When an oxygen monovacancy (VO) in HgNO4H [#14] (site 4e at 0.44 0.2 0.5, in equilibrium with the phases into which the crystal would decompose) is calculated with r2SCAN+rVV10 with HSE06 band edges (remark: further charges may be stable), the formation energy in the +2 charge state with the Fermi level at the valence band maximum is -0.55 eV, the formation energy in the +1 charge state with the Fermi level at the valence band maximum is -0.19 eV and the formation energy in the 0 charge state with the Fermi level at the valence band maximum is 1.22 eV. We ran r2SCAN on Hf2ZrBaO7 [#5] (remark: doubtful) and found that its electron band mass is 1.55 m_e.